Simulation summary

NaZnP [P-6m2] / r2SCAN0+SOC / volume of the conventional unit cell 61.96 Å³ / number of formula units Z 1 / volume per atom 20.65 Å³
CaLaLiS3 [C2/m] / r2SCAN+rVV10 / cell volume (24 atoms) 551.8 Å³
Zr₃PtPd₂Al₃ [P6̄2m] / GGA-PBEsol / conventional cell volume (9 atoms) 156.8 Å³
MnCoPt₄Ni₈ [P1̄] / MACE-MPA-0 (machine-learned potential) / unit cell volume (14 atoms) 177.5 Å³
Ac₂O₃ [P3̄m1] / SevenNet-l3i5 (machine-learned potential) / unit cell volume (Z = 1) 92.60 Å³
HfZrC₂ [I4₁/amd] / r²SCAN / unit cell volume 204.5 Å³ / number of formula units Z 4
AgCoIn₂Bi₂ [F222] / GGA-PBEsol / conventional cell volume (24 atoms) 520.0 Å³
USiS [P4/nmm] / r²SCAN / cell volume V (6 atoms) 121.7 Å³ / volume per atom 20.28 Å³